{"compound": "orthorhombic C₁₃H₁₄Cl₂CoN₂", "space_group": "Imm2, No. 44", "method": "r2SCAN+rVV10", "average Bader volume per N atom [Å^3]": 12.3, "average Bader volume per H atom [Å^3]": 5.6, "average Bader volume per Co atom [Å^3]": 12.1, "average Bader volume per C atom [Å^3]": 10.1, "average Bader volume per Cl atom [Å^3]": 32.2}
{"compound": "triclinic NiSnF₄", "space_group": "P1̄, No. 2", "method": "r2SCAN+U", "average Bader volume per Ni atom [Å^3]": 8.9, "average Bader volume per Sn atom [Å^3]": 19.9, "average Bader volume per F atom [Å^3]": 12.9}
{"compound": "cubic Cd₃ZnTe₄", "space_group": "P4̄3m, No. 215", "method": "r2SCAN+rVV10", "average Bader volume per Cd atom [Å^3]": 24.4, "average Bader volume per Zn atom [Å^3]": 17.3, "average Bader volume per Te atom [Å^3]": 43.1}
{"compound": "Hf2Ni3", "space_group": "I4/mmm", "method": "r²SCAN", "average Bader volume per Hf atom [Å^3]": 13.4, "average Bader volume per Ni atom [Å^3]": 15.5}
{"compound": "orthorhombic tin(II) metaphosphate (SnP₂O₆)", "space_group": "C222₁, No. 20", "method": "r²SCAN", "average Bader volume per Sn atom [Å^3]": 26.1, "average Bader volume per P atom [Å^3]": 2.9, "average Bader volume per O atom [Å^3]": 17.1}
{"compound": "monoclinic Ca₄Au₅Si₃", "space_group": "Cm, No. 8", "method": "r²SCAN", "average Bader volume per Ca atom [Å^3]": 13.3, "average Bader volume per Au atom [Å^3]": 27.2, "average Bader volume per Si atom [Å^3]": 19.4}
{"compound": "hexagonal Co₇Pd", "space_group": "P6̄m2, No. 187", "method": "r²SCAN", "average Bader volume per Co atom [Å^3]": 10.8, "average Bader volume per Pd atom [Å^3]": 14.6}
{"compound": "tetragonal Ti₅CrRh₄", "space_group": "P4/mmm, No. 123", "method": "r²SCAN", "average Bader volume per Ti atom [Å^3]": 9.8, "average Bader volume per Cr atom [Å^3]": 16.4, "average Bader volume per Rh atom [Å^3]": 20.0}
{"compound": "rhombohedral Sn₂PTe", "space_group": "R3̄m, No. 166", "method": "r2SCAN+rVV10", "average Bader volume per Sn atom [Å^3]": 22.4, "average Bader volume per P atom [Å^3]": 24.8, "average Bader volume per Te atom [Å^3]": 33.8}
{"compound": "CaRhSbO6", "space_group": "P-31c", "method": "r²SCAN", "average Bader volume per Ca atom [Å^3]": 12.3, "average Bader volume per Rh atom [Å^3]": 10.3, "average Bader volume per Sb atom [Å^3]": 9.2, "average Bader volume per O atom [Å^3]": 14.3}
{"compound": "orthorhombic WCoRuIr", "space_group": "Pmmm, No. 47", "method": "r²SCAN", "average Bader volume per W atom [Å^3]": 12.8, "average Bader volume per Co atom [Å^3]": 10.4, "average Bader volume per Ru atom [Å^3]": 14.1, "average Bader volume per Ir atom [Å^3]": 16.5}
{"compound": "monoclinic NaNd₂RuO₆", "space_group": "P2₁/c, No. 14", "method": "r²SCAN", "average Bader volume per Na atom [Å^3]": 7.0, "average Bader volume per Nd atom [Å^3]": 16.4, "average Bader volume per Ru atom [Å^3]": 9.6, "average Bader volume per O atom [Å^3]": 13.3}
{"compound": "hexagonal Ta₃B₂As", "space_group": "P6₃/mmc, No. 194", "method": "r²SCAN", "average Bader volume per Ta atom [Å^3]": 12.8, "average Bader volume per B atom [Å^3]": 12.4, "average Bader volume per As atom [Å^3]": 19.8}
{"compound": "CaNiAgGe2", "space_group": "I-4m2", "method": "r²SCAN", "average Bader volume per Ca atom [Å^3]": 13.9, "average Bader volume per Ni atom [Å^3]": 16.0, "average Bader volume per Ag atom [Å^3]": 19.8, "average Bader volume per Ge atom [Å^3]": 21.0}
{"compound": "AuNb4Te8", "space_group": "R-3m", "method": "r2SCAN+rVV10", "average Bader volume per Au atom [Å^3]": 24.5, "average Bader volume per Nb atom [Å^3]": 15.6, "average Bader volume per Te atom [Å^3]": 34.0}
{"compound": "monoclinic La₃Si₂O₈Cl", "space_group": "C2/c, No. 15", "method": "r²SCAN", "average Bader volume per La atom [Å^3]": 18.3, "average Bader volume per Si atom [Å^3]": 2.8, "average Bader volume per O atom [Å^3]": 14.7, "average Bader volume per Cl atom [Å^3]": 30.1}